Computed values

C10H7Cu3I2N2S (C2/m)
functional: r2SCAN+rVV10 shifted to the HSE06 gap
RI at 589 nm (along a): 2.11
b-axis refractive index at 589 nm: 2.36
refractive index at 589 nm normal to the ab plane: 2.69

K3PuF6 (P21/c)
functional: r2SCAN shifted to the HSE06 gap
b-axis refractive index at 589 nm: 1.43
refractive index (589 nm, nearly ⊥ ab plane): 1.44
refractive index at 589 nm in a direction 7° from the a axis: 1.44

UO2(HSO4)2 (P21/c)
functional: r2SCAN shifted to the HSE06 gap + SOC
refractive index (589 nm, nearly ⊥ ab plane): 1.60
b-axis refractive index at 589 nm: 1.63
refractive index at 589 nm in a direction 3° from the a axis: 1.66

Ba3ScAs3 (P21/c)
functional: r2SCAN+rVV10 shifted to the HSE06 gap
refractive index at 589 nm in a direction 41° from the a axis: 3.27
b-axis refractive index at 589 nm: 3.52
n (λ = 589 nm, E at 48° to c): 3.74

TiSiTe6 (C2/m)
functional: r2SCAN+rVV10 shifted to the HSE06 gap
b-axis refractive index at 589 nm: 3.26
n (λ = 589 nm, E at 12° to c): 4.29
refractive index at 589 nm in a direction 26° from the a axis: 4.02

VO(PO4) (C2/c)
functional: r2SCAN shifted to the HSE06 gap
refractive index along a* (λ = 589 nm): 2.55
b-axis refractive index at 589 nm: 2.67
real part of the refractive index for E ∥ c at 589 nm: 3.29

NiVF6 (P-1)
functional: r2SCAN+U shifted to the HSE06 gap
n (λ = 589 nm, E at 46° to c): 1.66
refractive index at 589 nm in a direction 34° from the a axis: 1.67
n (λ = 589 nm, E at 44° to c): 1.69

Sn3Se2S2 (C2/m)
functional: r2SCAN+rVV10 shifted to the HSE06 gap
n (λ = 589 nm, E at 40° to c): 3.21
b-axis refractive index at 589 nm: 3.63
refractive index at 589 nm in a direction 25° from the a axis: 3.67